| Compound | Space group | System | Method | Remark | Result |
|---|---|---|---|---|---|
| tetragonal Cu₂HgSiSe₄ | I-42m, No. 121 | at T = 300 K | r2SCAN | - | lattice thermal conductivity 1.4 W/(m K); isotopically pure lattice thermal conductivity 1.4 W/(m K); lattice thermal conductivity in 100 nm grains 0.87 W/(m K); lattice thermal diffusivity 0.79 mm²/s; isochoric heat capacity 1.73 MJ/(m³ K); heat capacity weighted anharmonic linewidth percent of frequency 4.1 |
| In3NAs2 | P3m1 | -2% biaxial strain in the (10-10) plane | PBEsol | - | computed band gap 0.00 eV |
| rhombohedral BeB₁₂C₂ | R-3m, No. 166 | - | r2SCAN | - | shear modulus 180 GPa; Young's modulus 428 GPa; Poisson ratio 0.19; density 2.43 g/cm³; hydrostatic bulk modulus 228 GPa; universal anisotropy index 0.59 |
| orthorhombic Ag₂Zr(SeO₃)₂F₂ | Cmce, No. 64 | point defect Nb_Zr | HSE06 | - | transition level above valence band (+1/0) 1.95 eV; transition level below conduction band (+1/0) 1.80 eV; transition level above valence band (0/-1) 2.81 eV; transition level below conduction band (0/-1) 0.95 eV |
| La2AsO2 | I4/mmm | on the lattice of Y2AsO2 | r²SCAN+SOC | - | density of states within about 0.2 eV of the Fermi level 0.237 states/eV per atom |
| HfNbPd | P4/nmm | - | r2SCAN | - | resistivity times mean free path along worst axis 14.7 ×10⁻¹⁶ Ω m² |
| hexagonal Pd₅AgGa₃ | P6₃/mcm, No. 193 | - | r2SCAN | - | width of hyperbolic range 0.00 eV; mean interband ε2 from 800 to 2500 nm 39 |
| tetragonal YPt₃P | I4mm, No. 107 | - | r2SCAN | - | wavelength (dip in reflectance) 560 nm; reflectance (dip in reflectance) 41 % |
| monoclinic IrSbP | P2₁/c, No. 14 | point defect Va_Ir | r²SCAN with HSE06 band edges | further charges may be stable | emission width at 300 K (hole capture at charge -1) 0.19 eV |
| P6₃mc InN(11-20)/F-43m TiCoSb(110) | - | - | r²SCAN+rVV10 | - | work of separation 2.17 J/m²; shortest distance across 1.82 Å; interface dipole 0.289 eV |
| trigonal NaScTe₂ | P-3m1, No. 164 | - | HSE12s | - | computed smallest direct gap 2.221 eV |
| I-42d ZnSnSb₂(110) on a F-43m CdSe(110) substrate | - | - | r²SCAN+rVV10 | not checked against measurements | valence offset (film less substrate) 1.35 eV; conduction offset (film less substrate) 0.48 eV |